1. MnTa4S8 (P6_3/mmc): r2SCAN meta-GGA (remark: without LO-TO splitting) highest-frequency Γ mode without LO–TO splitting 393 cm^-1
2. Zr3Mn2Ga (P4/mmm): r2SCAN meta-GGA formation energy from the elements -0.2 eV per atom
3. Ca2(CN2)F2 (P-3m1): r2SCAN meta-GGA computed direct band gap 4.54 eV
4. BiAlS2 (P2/c): r2SCAN meta-GGA elastic constant C11 223 GPa, elastic constant C12 21.3 GPa, elastic constant C13 41.3 GPa, elastic constant C22 134 GPa, elastic constant C23 52.1 GPa, elastic constant C33 119 GPa